First-principles data

Task: estimate the DFT-HSE06 result for CsNaGe2O5 (No. 14).
Answer: cell volume (Z = 4) 623.9 Å³

Task: estimate the PET-MAD-S 1.6 (machine-learned potential) result for HfZrN (No. 65).
Answer: unit-cell volume 188.6 Å³ and number of formula units Z 4